Calculated properties

Sr3Rh8B6 (space group Fmmm) by r2SCAN -> resistivity at room temperature with current parallel to a 22 μΩ cm, resistivity ρb at room temperature 20 μΩ cm, resistivity parallel to c at room temperature 31 μΩ cm